Calculated properties

LaPt2Zn2(100) surface (I4/mmm, No. 139), 4.0 Å film by r2SCAN meta-GGA => surface energy σ 1.2 J/m²
Pt6Ni5P (Immm), (001) surface, 17.2 Å film by r2SCAN+rVV10 (remark: doubtful: it includes the strain energy of another functional's geometry) => surface energy σ 2.4 J/m²
ZnBeGe2N4(210) surface (Pc, No. 7) by r2SCAN meta-GGA => surface energy σ 1.9 J/m²
CaPt4Ge2 (P42/mnm), (001) surface, 7.9 Å film by HSE06 hybrid DFT (remark: doubtful: it includes the strain energy of another functional's geometry) => surface energy σ 1.5 J/m²
SrMg9Al2 (I41/amd), (100) surface, ending in half a plane of SrMgAl over 2 Mg by r2SCAN meta-GGA => surface energy σ 0.8 J/m²
Mg5CrS6 (C2/m), (10-1) surface, ending in S over Mg5CrS4 by r2SCAN meta-GGA => surface energy σ 0.5 J/m²
K2Zn(NH2)4(102) surface (P-1, No. 2) by r2SCAN+rVV10 => surface energy σ 0.3 J/m²
CsH2PO2 (Pnma), (210) surface by r2SCAN meta-GGA => surface energy σ 0.1 J/m²